r2SCAN run on MoRuN2 (P63/mmc, No. 194), neutral ruthenium vacancy, supercell of 32 atoms finished: density of states within about 0.4 eV of the Fermi energy = 0.620 states/eV per atom